First-principles data

We ran DFT (r2SCAN) on orthorhombic Hf3Cu4Si4 in Immm and found that its cell volume is 319.2 Å³ and its number of atoms in the cell is 22.

We ran DFT (LDA) on tetragonal SnGe3Se8 in P-4 (remark: doubtful: it relaxed to a cell whose proportions differ from the given one's by over 8%) and found that its unit cell volume is 308.9 Å³ and its number of formula units Z is 1.

When cubic HfTaC2 in Fd-3m is calculated with DFT (r2SCAN), the unit cell volume is 750.7 Å³, the number of formula units Z is 16 and the volume per atom is 11.73 Å³.

When orthorhombic Sr(OH)2 in Pnma is calculated with DFT (r2SCAN), the conventional cell volume (Z = 4) is 232.6 Å³.

We ran PET-OMat-S (machine-learned potential) on orthorhombic Mg5Cu3 in Cmmm and found that its unit cell volume (16 atoms) is 271.7 Å³.

When orthorhombic K2CuBi in Cmcm is calculated with DFT (r2SCAN), the conventional cell volume is 545.4 Å³ and the number of formula units Z is 4.

When cubic HfMnCoRh in F-43m is calculated with MACE-MPA-0 (machine-learned potential), the unit cell volume is 238.5 Å³ and the number of formula units Z is 4.

When orthorhombic In3PAs2 in C222 is calculated with rev-vdW-DF2, the unit-cell volume is 685.8 Å³ and the number of formula units Z is 4.

We ran PBEsol+U on zinc-blende ZnS in F-43m and found that its unit cell volume (Z = 4) is 155.8 Å³ and its volume per atom is 19.47 Å³.

We ran GFN1-xTB (tight binding) on SbB3N4 in Pmm2 and found that its volume of the unit cell (Z = 1) is 106.9 Å³ and its volume per atom is 13.37 Å³.

When monoclinic SrSnS2 in Pm is calculated with WC, the conventional cell volume is 102.8 Å³ and the number of formula units Z is 1.

When orthorhombic In2AlGaP2As2 in Cmm2 is calculated with PET-OMat-S (machine-learned potential), the conventional cell volume is 399.1 Å³ and the number of formula units Z is 2.

We ran DFT (r2SCAN) on olivine-type Mg2SiS4 and found that its unit cell volume (Z = 4) is 558.0 Å³ and its volume per atom is 19.93 Å³.

We ran DFT (r2SCAN) on cubic CsTaO3 and found that its cell volume is 69.43 Å³ and its number of atoms in the cell is 5.

When Hf6Zn4CdSi in Cmmm is calculated with DFT (r2SCAN), the unit cell volume (Z = 2) is 433.7 Å³.

We ran DFT-PBE on Pt2GeSi in Pmc21 and found that its cell volume V is 129.2 Å³ and its number of atoms in the cell is 8.